Computed values

With r2SCAN meta-GGA, we obtain for RuSbZr (space group F-43m) a superconducting pairing gap of 1.2 meV, a relative width of the superconducting gap distribution of 22 %, a λL of 65 nm, a coherence length in the superconducting state of 32 nm, an electronic specific heat coefficient γ including electron-phonon enhancement of 16 mJ/(K² mol of formula units) and a Fermi-level density of states g(EF) summed over spin of 1.25 per eV per atom.